DFT results

Calculations on tetragonal Ti2NbAl5 intermetallic in I4/mmm, no. 139 with PET-OMat-S (machine-learned potential) yield an elastic tensor component C44 of 98.73 GPa, a Poisson's ratio (Voigt–Reuss–Hill average) of 0.252, a polycrystalline longitudinal elastic wave velocity v_l of 7.133 km s⁻¹, a v_t (polycrystal) of 4.108 km s⁻¹ and a θ_D^el of 537.9 K. When WC (P-6m2) is measured, the C33 is 972 GPa (single crystal) and the C44 is 328 GPa (single crystal). With HSEsol, we obtain for δ-WC an elastic tensor component C33 of 1094 GPa, an elastic tensor component C44 of 356 GPa and an elastic tensor component C66 of 270 GPa. Calculations on orthorhombic Sr2BeAs2 (strontium beryllium arsenide) in Pmmn, no. 59 with r²SCAN+rVV10 yield a mean atomic volume of 25 Å3/atom. Calculations on ZnO in P63mc (-1% biaxial strain in the (11-20) plane) with HSE yield a lowest ω_opt(Γ) (< 0 if imaginary) of 31.44 cm⁻¹. Calculations on monoclinic Zr5TiN6 (zirconium titanium nitride) in C2/m, no. 12 with r²SCAN yield a (ρλ)_max (worst transport axis) of 7.96 ×10⁻¹⁶ Ω m². With r²SCANh, we obtain for cubic In7Ga24SbP32 in P-43m, no. 215 a calculated electronic band gap E_g with SOC included of 0.62 eV, a ρ of 4.31 g/cm3 and an energy above the lowest-energy combination of other phases of 61 meV atom⁻¹. Calculations on L12 TiRh3 with BEEF-vdW yield a lowest ω_opt(Γ) (< 0 if imaginary) of 162.6 cm⁻¹. With r²SCAN+rVV10 with HSE06 band edges, we obtain for the BaBiO3 (111) [C2/m]/InGaSb2 (112) [P-4m2] [zincblende (110)] interface a VBO (film − the substrate) of -1.01 eV and a CBO (film − the substrate) of -0.54 eV. Calculations on tetragonal NaAlTe2 (sodium aluminum telluride) in I-42d, no. 122 with HSE06+D3 yield a magnetic moment per atom of 0.0 Bohr magnetons per atom. With r²SCAN, we obtain for CaCoGe in P4/nmm a magnetic moment per atom of 0.0 Bohr magnetons per atom. Calculations on rhombohedral CaSc2MgAu4 intermetallic in R-3m, no. 166 with r²SCAN yield a density of states at the Fermi level of 0.54 per eV per atom. With r²SCAN, we obtain for Sc2TaNbC4 in P2/m a tantalum electric field gradient (V_zz) of -7.73 ×10²¹ V/m², a η_Q(Ta) of 0.12, a Ta quadrupolar coupling constant C_Q (absolute value) of 592 MHz, a maximum tantalum nuclear quadrupole resonance (NQR) frequency of 127 MHz, a niobium electric field gradient (V_zz) of -3.22 ×10²¹ V/m² and a η_Q(Nb) of 0.04. Calculations on Mg2IrAl3 in P63/mmc with PET-OMat-S (machine-learned potential) yield a lowest ω_opt(Γ) (< 0 if imaginary) of 58.21 cm⁻¹. Calculations on monoclinic FeZrSbO6 in P21/c, no. 14 with r²SCAN yield a bulk modulus B_0 of 130 GPa. Calculations on C at the As position (C_As) in cubic Ca3AsCl3 in Pm-3m, no. 221 with r²SCAN+rVV10 with HSE06 band edges yield a zero-phonon line for electron capture in charge state 0 of 1.61 eV, a relaxation energy for electron capture in charge state 0 of 0.66 eV, an average vibrational quantum for electron capture by a centre of charge 0 of 30 meV, a Huang–Rhys factor (lower bound) for electron capture in the 0 charge state of 22.2, a classical energy barrier to non-radiative electron capture by the defect in charge state 0 of 0.34 eV and an emission peak energy for radiative electron capture in charge state 0 of 0.95 eV. With r²SCAN+SOC, we obtain for tetragonal SrZnSbF in P4/nmm, no. 129 (remark: The undoped crystal's own electrons and holes change the coefficient by 10 μV/K or more up to 10¹⁹ per cm³ at 300 K, up to 10²⁰ at 600 K and up to 10²⁰ at 900 K, and the second set's often at heavier doping and lower temperature too. Those values, of which some even have their sign reversed, hang on the gap, and on giving electrons and holes the same relaxation time. r2SCAN usually makes a gap too narrow. HSE06 gives these bands a gap of 0.35 eV) an intrinsic Seebeck coefficient at room temperature of -45 uV/K, an intrinsic Seebeck coefficient at 600 K of -33 uV/K and an intrinsic Seebeck coefficient at 900 K of -17 uV/K. With r²SCAN, we obtain for monoclinic Ce2MgN2Se2 in C2/m, no. 12 a mean Ce Bader volume of 18.1 Å3, a mean Mg Bader volume of 5.5 Å3, a mean N Bader volume of 14.1 Å3 and a mean Se Bader volume of 31.4 Å3. Calculations on rhombohedral SrBi2PbO6 (strontium bismuth lead oxide) in R3, no. 146 with BEEF-vdW (remark: doubtful: it includes the strain energy of another functional's geometry) yield an enthalpy of formation of -1.5 eV per atom. Calculations on the (0001) AlB2-type ScB2 surface (Sc termination above 2 B and, on the other side, 2 B termination above Sc) with r²SCAN yield an averaged surface energy E_surf of 3.46 J/m^2 and a mean direction-averaged surface stress (tensile positive) of 1.1 N/m. Calculations on hexagonal Hf3Zr3IrBi2 intermetallic in P-62m, no. 189 with r²SCAN yield a real part of the dielectric function at 633 nm of 2.0 and an ε_2 at 633 nm of 24. With r²SCAN, we obtain for tetragonal Ag2Au3 intermetallic in P4/m, no. 83 a density of states at the Fermi level of 0.25 per eV per atom. Calculations on B2SiGe3P2 in C2 with GGA-PBEsol yield a harmonic average of the effective mass of holes over crystal directions of 0.239 m_0, a Hill shear modulus of 85.36 GPa, an aggregate Young's modulus Y (VRH) of 203.8 GPa, a maximum phonon frequency at Γ (simulation cell) of 727.2 cm⁻¹, an alloy formation enthalpy from the I-42d parent compounds BSi2P and BGe2P of 1.297 meV atom⁻¹ and a Poisson's ratio (Voigt–Reuss–Hill average) of 0.194. With GGA-PBEsol, we obtain for the (110) surface of Ti5NiGa4 in P4/mmm (7.8 Å film) a surface energy of 1.8 J/m^2. Calculations on a P vacancy (V_P) in tetragonal BaGe2P2 in P42mc, no. 105 (in the growth environment that most promotes this defect) with r²SCAN with HSE06 band edges yield a formation energy at the VBM for charge state +3 of 1.44 eV, a formation energy at the VBM for charge state +1 of 0.79 eV and a formation energy at the VBM for charge state 0 of 1.34 eV. With r²SCAN+SOC, we obtain for monoclinic Cs3RbAu2P2 (cesium rubidium gold phosphide) in Pm, no. 6 an enthalpy of formation of -0.6 eV per atom. Calculations on orthorhombic Rb2PdP2 (rubidium palladium phosphide) in Cmcm, no. 63 with r²SCAN+rVV10 yield a distance to the convex hull of 0.0 meV atom⁻¹, a cohesive energy of 3.26 eV per atom and a ρ of 4.01 g/cm3. Calculations on cubic Cs2PbW3O12 (cesium lead tungsten oxide) in P213, no. 198 with r²SCAN yield an O vacancy formation energy E_vac at the surface of -0.62 eV. Calculations on orthorhombic GdY7O12 (gadolinium yttrium oxide) in I212121, no. 24 with r²SCAN yield a 2p orbital population per O atom (occupied states) of 4.9 and an occupied O 2p band center relative to the valence band maximum of -1.49 eV. Calculations on hexagonal SiO2 in P6322, no. 182 (uniaxial ε_[0001] = +2.4%, ε_⊥ = 0) with Vashishta (force field) yield a lowest ω_opt(Γ) (< 0 if imaginary) of -74.26 cm⁻¹. Calculations on orthorhombic SrNi5Ge2 (strontium nickel germanide) in Immm, no. 71 with r²SCAN yield a density of states at the Fermi level of 0.59 per eV per atom. With DD-r²SCANH, we obtain for Y2C3N6 in C2/m (+1.2% biaxial strain in the (001) plane) a calculated band gap of 4.4 eV. With r²SCAN, we obtain for hexagonal La2PtIn3 intermetallic in P63/mmc, no. 194 an optical absorption per unit volume of a small spherical particle in water between 400 and 700 nm of 16 μm²/μm³ and an optical absorption per unit volume of a small spherical particle in water between 700 and 1350 nm of 5.3 μm²/μm³.